Calculated properties

BP, doped with 10^16.3 cm⁻³ Si, grown at 1100 °C with anion share 1 and 10^−3 bar of hydrogen, annealed at 1100 °C | VASP (PBEsol with hybrid band edges) (remark: an upper limit) | log10 of the hole concentration in cm⁻³: 0.0000
diamond (C) synthesized at 1700 °C with boron doping at a level of 10^18.25 cm⁻³ | VASP (PBEsol with hybrid band edges) | log10 of the hole concentration in cm⁻³: 15.87 | log₁₀ solid solubility (cm⁻³): 19.76 | dopant chemical potential relative to saturation: -1.05 eV
beryllium-doped GaSb with a dopant concentration of 10^19.62 cm⁻³, grown at 400 °C and anion share 0.45 | Our DFT code (r2SCAN) | log10 of the hole concentration in cm⁻³: 19.62 | dopant chemical potential relative to saturation: -0.148 eV
magnesium-doped GaSb with a dopant concentration of 10^17.4 cm⁻³, grown at 600 °C and anion share 0.5 | VASP (PBEsol) | log10 of the hole concentration in cm⁻³: 19.39 | decimal logarithm of the compensation charge density in cm⁻³: 14.08 | dopant chemical potential relative to saturation: -0.526 eV
sodium-doped SnSe with a dopant concentration of 10^19.55 cm⁻³, grown at 550 °C and anion share 1 | Our DFT code (r2SCAN) | log10 of the hole concentration in cm⁻³: 20.15 | decimal logarithm of the compensation charge density in cm⁻³: 14.59 | log₁₀ solid solubility (cm⁻³): 20.46 | dopant chemical potential relative to saturation: -0.244 eV
CuGaS2 doped to 10^18.5 cm⁻³ with cadmium and prepared at a growth temperature of 500 °C, a copper share of 1 and an anion share of 1 | VASP (PBEsol) | log10 of the hole concentration in cm⁻³: 20.42 | decimal logarithm of the compensation charge density in cm⁻³: 16.69 | dopant chemical potential relative to saturation: -0.180 eV
MoS2, doped with 10^20.5 cm⁻³ Ta, grown at 1100 °C with anion share 1 | Our DFT code (r2SCAN) | log10 of the hole concentration in cm⁻³: 20.50 | log₁₀ solid solubility (cm⁻³): 20.65 | dopant chemical potential relative to saturation: -0.105 eV
C-doped GaAs (10^15.4 cm⁻³) grown at 480 °C with an anion share of 0.8 | VASP (PBEsol) | log10 of the hole concentration in cm⁻³: 16.42 | dopant chemical potential relative to saturation: 1.12 eV